Computed values

- PbIr₂S₆ (space group P3̄1m): r²SCAN-L electronic density of states near the Fermi level (within about 0.2 eV) 1.047 states/eV per atom
- NbS (space group P-6m2), +0.75% uniaxial strain along [1-100]: SCAN+rVV10 electronic density of states near the Fermi level (within about 0.2 eV) 0.593 states/eV per atom, average Fermi velocity 5.920 10⁵ m/s, elastic strain energy 0.619 meV/atom, uniaxial tensile stress (negative in compression) 1.813 GPa
- GaAl3N3Bi (space group P3m1): HISS+SOC electronic density of states near the Fermi level (within about 0.2 eV) 0.087 states/eV per atom
- ordered Rb₀.₅K₁.₅N₂F (space group Cm), under 15 GPa pressure: HSE06 electronic density of states near the Fermi level (within about 0.2 eV) 0.275 states/eV per atom
- LaNi₂Ge₂ (space group I4/mmm): PBEsol electronic density of states near the Fermi level (within about 0.2 eV) 0.821 states/eV per atom
- Ti7Au (space group P4/mmm): PBEsol electronic density of states near the Fermi level (within about 0.2 eV) 1.722 states/eV per atom, G_Hill 24.60 GPa, Hill-averaged Young's modulus 69.29 GPa, C11 175.7 GPa, C12 100.6 GPa, C13 114.1 GPa
- TiV (space group P4/nmm): HSE06 electronic density of states near the Fermi level (within about 0.2 eV) 1.088 states/eV per atom, average Fermi velocity 3.478 10⁵ m/s
- A15 V₃Pt: HSE06 electronic density of states near the Fermi level (within about 0.2 eV) 1.028 states/eV per atom, G_Hill 122.8 GPa, Hill-averaged Young's modulus 316.6 GPa, C11 476.5 GPa, C12 136.4 GPa, C44 98.61 GPa